Simulation summary

Compound & Symmetry & Case & Method & Remark & Result \\
\hline
orthorhombic GaTeCl & Pnnm & Te antisite on the Cl site ($\mathrm{Te_{Cl}}$) & HSE06 & - & (+/2+) defect level above the top of the valence band 0.07 eV; (+/2+) defect level below the bottom of the conduction band 2.95 eV; (0/+) defect level above the top of the valence band 1.02 eV; (0/+) defect level below the bottom of the conduction band 2.01 eV; (−/0) defect level above the top of the valence band 1.72 eV; (−/0) defect level below the bottom of the conduction band 1.31 eV \\
monoclinic SrGa$_2$As$_2$ & P2/m & substitutional Se impurity at the As site ($\mathrm{Se_{As}}$), site 2n at 0.26 0.5 0.53 & r²SCAN with HSE06 band edges & - & (0/+) defect level above the top of the valence band 0.82 eV; (0/+) defect level below the bottom of the conduction band 0.01 eV \\
monoclinic Ga$_2$Se$_3$ & - & substitutional N impurity at the Se site ($\mathrm{N_{Se}}$), site 4a at 0.16 0.08 0.38 & r²SCAN with HSE06 band edges & further charges may be stable & (−/0) defect level above the top of the valence band 0.29 eV; (−/0) defect level below the bottom of the conduction band 1.82 eV \\
cotunnite-type CaF$_2$ & - & substitutional O impurity at the F site ($\mathrm{O_{F}}$), site 4c at 0.48 0.25 0.84 & DD-RSH-CAM & - & (+/2+) defect level above the top of the valence band 3.12 eV; (+/2+) defect level below the bottom of the conduction band 10.51 eV; (0/+) defect level above the top of the valence band 4.03 eV; (0/+) defect level below the bottom of the conduction band 9.60 eV; (−/0) defect level above the top of the valence band 7.41 eV; (−/0) defect level below the bottom of the conduction band 6.21 eV \\
monoclinic double perovskite Sr$_2$InNbO$_6$ & - & O vacancy ($\mathrm{V_{O}}$), site 4e at 0.26 0.73 0.46 & r²SCAN with HSE06 band edges & - & (2−/−) defect level above the top of the valence band 5.24 eV \\
monoclinic CdSiAsP & Cc & substitutional Tb impurity at the Cd site ($\mathrm{Tb_{Cd}}$) & r²SCAN with HSE06 band edges & 4f levels left out & (0/+) defect level above the top of the valence band 1.70 eV; (0/+) defect level below the bottom of the conduction band 0.12 eV \\
monoclinic Ag$_3$BiS$_3$ & P2$_1$/c & Bi vacancy ($\mathrm{V_{Bi}}$) & r²SCAN with HSE06 band edges & further charges may be stable & (−/+) defect level above the top of the valence band 0.77 eV; (−/+) defect level below the bottom of the conduction band 1.12 eV; (3−/−) defect level above the top of the valence band 1.36 eV; (3−/−) defect level below the bottom of the conduction band 0.52 eV \\
Zr$_{0.3333}$O$_{0.6667}$ glass & - & N interstitial ($\mathrm{N_{i}}$), mean over sites & HSE06 & this method failed its lab check; a learned potential made the glass & (0/+) defect level above the top of the valence band 2.53 eV; (0/+) defect level below the bottom of the conduction band 2.68 eV; (−/0) defect level above the top of the valence band 2.52 eV; (−/0) defect level below the bottom of the conduction band 2.69 eV; (2−/−) defect level above the top of the valence band 3.72 eV; (2−/−) defect level below the bottom of the conduction band 1.49 eV \\